First-principles data

Mo2ReSe6 [Cm], sheet, 1 layer by rVV10 → DOS within ~0.2 eV of EF 0.534 states/eV per atom
Ni9 Ti2 V1 [P6̄m2, hexagonal] by r²SCAN (remark: the magnetic order is undecided) → net magnetization 0.1 Bohr magnetons per atom
BaNi3V2O8(OH)2 [R-3m] by r2SCAN+U → B/G ratio 2.50, longitudinal wave velocity 5.84 km s⁻¹, shear wave velocity 2.98 km s⁻¹, Debye sound velocity vD 3.34 km s⁻¹, Debye temperature 440 K, minimum lattice thermal conductivity 1.3 W/(m·K)
La1 Rh5 [Imma, orthorhombic] by r²SCAN → formation energy per atom -0.3 eV atom⁻¹
Ba2 Cd1 O6 Zn3 [C2, monoclinic] by PBEsol → softest optical mode frequency at q = 0 (negative if unstable) 59.15 cm⁻¹
Ag1 Pd2 V1 [Fmmm, orthorhombic] by PBEsol → net magnetization 0.0 Bohr magnetons per atom
Br6 Eu1 Li1 Rb2 [Fm3̄m, cubic] by HSE06 → calculated E_gap 1.4 eV
B3 Mg2 Rh5 [P4/mbm, tetragonal] by r²SCAN (remark: metallic, and in good metals electrons carry most of the heat) → longitudinal wave velocity 5.92 km s⁻¹, shear wave velocity 2.51 km s⁻¹, Debye sound velocity vD 2.84 km s⁻¹, Debye temperature 373 K, minimum lattice thermal conductivity 1.2 W/(m·K)